DFT results

Q: What does r2SCAN+rVV10 give for Fm-3m Al(110) on C2/c ZrMo2O8(001)?
A: The shortest distance across is 1.77 Å and the interface dipole is -0.748 eV.

Task: estimate the r2SCAN+rVV10 result for NbAs(001) on Fe(110).
Answer: shortest distance across 2.56 Å

Q: What does r2SCAN+rVV10 give for PdSi(111) on AgInO$_2$(01$\bar{1}$2)?
A: The shortest distance across is 1.67 Å and the interface dipole is 0.40 eV.

Task: estimate the r2SCAN+rVV10 result for ScS(100) on cubic ZnS(100), coincidence cell 2.
Answer: shortest distance across 2.60 Å and interface dipole -0.737 eV